DFT results

formula & space group & method & density of electronic states at ε$_F$ [per eV per atom] \\
\hline
rhombohedral Sr$_2$Mg$_{17}$ & R$\bar{3}$m & r2SCAN meta-GGA & 0.46 \\
orthorhombic La$_3$Au$_9$In$_2$ & Immm & r2SCAN meta-GGA & 0.44 \\